Simulation summary

Ca3Al2Si3O12 (space group #230), V_{Al}; r2SCAN with HSE06 band edges (remark: further charges may be stable); 0–0 transition energy for electron capture starting from charge state -2: 4.05 eV; lattice relaxation energy for electron capture by the -2 charge state: 1.20 eV; average phonon energy for electron capture in charge state -2: 82 meV; lower limit on the Huang–Rhys factor for electron capture by a center of charge -2: 14.6; classical electron capture barrier for charge state -2: 1.69 eV; luminescence band maximum for radiative capture of an electron by the defect with charge -2: 2.85 eV
BaIn2Se4 (space group #70), In_{Ba}, Wyckoff site 8a, x = 0.12, y = 0.12, z = 0.12; r2SCAN+rVV10 with HSE06 band edges; 0–0 transition energy for electron capture starting from charge state 0: 1.36 eV; lattice relaxation energy for electron capture by the 0 charge state: 0.47 eV; average phonon energy for electron capture in charge state 0: 14 meV; lower limit on the Huang–Rhys factor for electron capture by a center of charge 0: 32.4; classical electron capture barrier for charge state 0: 0.43 eV; luminescence band maximum for radiative capture of an electron by the defect with charge 0: 0.90 eV
BaAu2SnS4 (space group #20), F_{S}, Wyckoff position 8c at (0.22, 0.32, 0.01); r2SCAN+rVV10 with HSE06 band edges (remark: further charges may be stable); 0–0 transition energy for electron capture starting from charge state +1: 0.89 eV; lattice relaxation energy for electron capture by the +1 charge state: 0.78 eV; average phonon energy for electron capture in charge state +1: 14 meV; lower limit on the Huang–Rhys factor for electron capture by a center of charge +1: 56.5; classical electron capture barrier for charge state +1: 0.00 eV
rhombohedral BiI3 (space group #148), Li_{i}; r2SCAN+rVV10 with HSE06 band edges (remark: further charges may be stable); zero-phonon line (ZPL) for hole capture at q = 0: 2.46 eV; d_FC (hole capture, initial charge state 0): 0.70 eV; mean phonon energy E_ph for capture of a hole by the 0 charge state: 10 meV; lower bound on the electron–phonon coupling strength (Huang–Rhys S) for hole capture at defect charge 0: 72.3; classical barrier for nonradiative hole capture in charge state 0: 1.12 eV; emission peak energy for radiative hole capture in charge state 0: 1.77 eV
chalcopyrite MgSiAs2, As_{i}; r2SCAN with HSE06 band edges; zero-phonon line (ZPL) for hole capture at q = -1: 0.97 eV; d_FC (hole capture, initial charge state -1): 0.24 eV; mean phonon energy E_ph for capture of a hole by the -1 charge state: 28 meV; lower bound on the electron–phonon coupling strength (Huang–Rhys S) for hole capture at defect charge -1: 8.6; classical barrier for nonradiative hole capture in charge state -1: 0.55 eV; emission peak energy for radiative hole capture in charge state -1: 0.73 eV
SI2O6 (space group #15), H_{i}; r2SCAN+rVV10 with HSE06 band edges; zero-phonon line (ZPL) for hole capture at q = -1: 1.66 eV; d_FC (hole capture, initial charge state -1): 0.64 eV; emission peak energy for radiative hole capture in charge state -1: 1.02 eV; PL FWHM (300 K, hole capture, initial charge -1): 0.47 eV
zinc-blende InP, Cu_{In}; r2SCAN+rVV10 with HSE06 band edges (remark: further charges may be stable); zero-phonon line (ZPL) for hole capture at q = -2: 0.84 eV; d_FC (hole capture, initial charge state -2): 0.08 eV; emission peak energy for radiative hole capture in charge state -2: 0.76 eV; PL FWHM (300 K, hole capture, initial charge -2): 0.15 eV
Bi6MgO8(SO4)2 (space group #5), V_{O}, at (0, 0.28, 0.5) on the 2b Wyckoff position; r2SCAN with HSE06 band edges (remark: further charges may be stable); zero-phonon line (ZPL) for hole capture at q = 0: 2.38 eV; d_FC (hole capture, initial charge state 0): 0.98 eV; mean phonon energy E_ph for capture of a hole by the 0 charge state: 39 meV; lower bound on the electron–phonon coupling strength (Huang–Rhys S) for hole capture at defect charge 0: 25.2; classical barrier for nonradiative hole capture in charge state 0: 0.49 eV; emission peak energy for radiative hole capture in charge state 0: 1.39 eV
Ga3AlSb4 (space group #215), H_{i}; r2SCAN+rVV10 with HSE06 band edges; zero-phonon line (ZPL) for hole capture at q = 0: 0.78 eV; d_FC (hole capture, initial charge state 0): 1.29 eV
Hf7TiO16 (space group P1), interstitial Ti; r2SCAN with HSE06 band edges (remark: further charges may be stable); zero-phonon line (ZPL) for hole capture at q = +3: 2.82 eV; d_FC (hole capture, initial charge state +3): 1.01 eV; mean phonon energy E_ph for capture of a hole by the +3 charge state: 66 meV; lower bound on the electron–phonon coupling strength (Huang–Rhys S) for hole capture at defect charge +3: 15.3; classical barrier for nonradiative hole capture in charge state +3: 0.81 eV; emission peak energy for radiative hole capture in charge state +3: 1.81 eV
ZnP4 (space group #92), C_{P}, at (0.07, 0.68, 0.8) on the 8b Wyckoff position; r2SCAN with HSE06 band edges (remark: further charges may be stable); 0–0 transition energy for electron capture starting from charge state 0: 1.00 eV; lattice relaxation energy for electron capture by the 0 charge state: 0.36 eV; average phonon energy for electron capture in charge state 0: 25 meV; classical electron capture barrier for charge state 0: 0.28 eV; luminescence band maximum for radiative capture of an electron by the defect with charge 0: 0.64 eV; emission linewidth at 300 K for electron capture by the 0 charge state: 0.33 eV
cation-ordered rock-salt Li3NbO4, F_{O}, Wyckoff site 24g, x = 0.12, y = 0.12, z = 0.64; HSE06 hybrid DFT; zero-phonon line (ZPL) for hole capture at q = 0: 4.42 eV; d_FC (hole capture, initial charge state 0): 1.23 eV; mean phonon energy E_ph for capture of a hole by the 0 charge state: 78 meV; lower bound on the electron–phonon coupling strength (Huang–Rhys S) for hole capture at defect charge 0: 15.7; classical barrier for nonradiative hole capture in charge state 0: 2.06 eV; emission peak energy for radiative hole capture in charge state 0: 3.19 eV
α-Zn2V2O7 (space group C2/c), Al on Zn's site; r2SCAN with HSE06 band edges (remark: further charges may be stable); zero-phonon line (ZPL) for hole capture at q = 0: 3.21 eV; d_FC (hole capture, initial charge state 0): 0.70 eV; mean phonon energy E_ph for capture of a hole by the 0 charge state: 89 meV; lower bound on the electron–phonon coupling strength (Huang–Rhys S) for hole capture at defect charge 0: 7.9; classical barrier for nonradiative hole capture in charge state 0: 2.23 eV; emission peak energy for radiative hole capture in charge state 0: 2.51 eV
Ca2Al2Hf2O9 (space group Pbcn), Ca vacancy; r2SCAN with HSE06 band edges; 0–0 transition energy for electron capture starting from charge state -1: 4.90 eV; lattice relaxation energy for electron capture by the -1 charge state: 1.35 eV; average phonon energy for electron capture in charge state -1: 61 meV; lower limit on the Huang–Rhys factor for electron capture by a center of charge -1: 22.1; classical electron capture barrier for charge state -1: 2.34 eV; luminescence band maximum for radiative capture of an electron by the defect with charge -1: 3.55 eV
orthorhombic SrHfO3 (space group #62), Li_{Sr}; DD-RSH-CAM; 0–0 transition energy for electron capture starting from charge state 0: 5.31 eV; lattice relaxation energy for electron capture by the 0 charge state: 1.35 eV; average phonon energy for electron capture in charge state 0: 52 meV; lower limit on the Huang–Rhys factor for electron capture by a center of charge 0: 26.2; classical electron capture barrier for charge state 0: 2.89 eV; luminescence band maximum for radiative capture of an electron by the defect with charge 0: 3.96 eV
C7H10Al3FNO12P3 (space group P-1), O vacancy, site 2i at 0.35 1.0 0.81; r2SCAN+rVV10 with HSE06 band edges; zero-phonon line (ZPL) for hole capture at q = 0: 2.91 eV; d_FC (hole capture, initial charge state 0): 1.69 eV; mean phonon energy E_ph for capture of a hole by the 0 charge state: 77 meV; lower bound on the electron–phonon coupling strength (Huang–Rhys S) for hole capture at defect charge 0: 22.0; classical barrier for nonradiative hole capture in charge state 0: 0.22 eV; emission peak energy for radiative hole capture in charge state 0: 1.22 eV
Cu2O3 (space group Fdd2), interstitial Cu; r2SCAN with HSE06 band edges (remark: further charges may be stable); 0–0 transition energy for electron capture starting from charge state +3: 1.01 eV; lattice relaxation energy for electron capture by the +3 charge state: 0.05 eV; luminescence band maximum for radiative capture of an electron by the defect with charge +3: 0.97 eV; emission linewidth at 300 K for electron capture by the +3 charge state: 0.12 eV
In2TeSe2 (space group #109), V_{Se}; r2SCAN+rVV10 with HSE06 band edges; zero-phonon line (ZPL) for hole capture at q = -1: 1.84 eV; d_FC (hole capture, initial charge state -1): 0.53 eV; mean phonon energy E_ph for capture of a hole by the -1 charge state: 13 meV; lower bound on the electron–phonon coupling strength (Huang–Rhys S) for hole capture at defect charge -1: 40.1; classical barrier for nonradiative hole capture in charge state -1: 0.83 eV; emission peak energy for radiative hole capture in charge state -1: 1.32 eV
GeAsSe (space group #52), H_{i}; r2SCAN+rVV10 with HSE06 band edges; zero-phonon line (ZPL) for hole capture at q = -1: 1.40 eV; emission peak energy for radiative hole capture in charge state -1: 1.01 eV
orthorhombic SiS2 (space group #72), Ti_{Si}; r2SCAN+rVV10 with HSE06 band edges; zero-phonon line (ZPL) for hole capture at q = -1: 2.93 eV; d_FC (hole capture, initial charge state -1): 0.32 eV; mean phonon energy E_ph for capture of a hole by the -1 charge state: 50 meV; lower bound on the electron–phonon coupling strength (Huang–Rhys S) for hole capture at defect charge -1: 6.4; classical barrier for nonradiative hole capture in charge state -1: 5.27 eV; emission peak energy for radiative hole capture in charge state -1: 2.61 eV
orthorhombic CaZrO3, V_{Zr}; r2SCAN with HSE06 band edges; 0–0 transition energy for electron capture starting from charge state 0: 3.73 eV; lattice relaxation energy for electron capture by the 0 charge state: 3.27 eV
Na14Mg2Te9 (space group #147), Pr_{Na}, Wyckoff site 6g, x = 0.02, y = 0.35, z = 0.09; r2SCAN+rVV10 with HSE06 band edges (remark: further charges may be stable); zero-phonon line (ZPL) for hole capture at q = +1: 2.08 eV; d_FC (hole capture, initial charge state +1): 0.48 eV; mean phonon energy E_ph for capture of a hole by the +1 charge state: 19 meV; lower bound on the electron–phonon coupling strength (Huang–Rhys S) for hole capture at defect charge +1: 25.7; classical barrier for nonradiative hole capture in charge state +1: 1.35 eV; emission peak energy for radiative hole capture in charge state +1: 1.61 eV
BaZn2(PO4)2 (space group #14), Mn_{Zn}, at (0.43, 0.07, 0.71) on a 4e lattice site; r2SCAN with HSE06 band edges; 0–0 transition energy for electron capture starting from charge state +1: 3.83 eV; lattice relaxation energy for electron capture by the +1 charge state: 1.80 eV; average phonon energy for electron capture in charge state +1: 72 meV; classical electron capture barrier for charge state +1: 0.57 eV; luminescence band maximum for radiative capture of an electron by the defect with charge +1: 2.03 eV; emission linewidth at 300 K for electron capture by the +1 charge state: 0.90 eV
calcite-type ScBO3, Si_{B}; r2SCAN with HSE06 band edges; zero-phonon line (ZPL) for hole capture at q = 0: 4.83 eV; d_FC (hole capture, initial charge state 0): 1.61 eV; mean phonon energy E_ph for capture of a hole by the 0 charge state: 72 meV; lower bound on the electron–phonon coupling strength (Huang–Rhys S) for hole capture at defect charge 0: 22.3; classical barrier for nonradiative hole capture in charge state 0: 1.60 eV; emission peak energy for radiative hole capture in charge state 0: 3.22 eV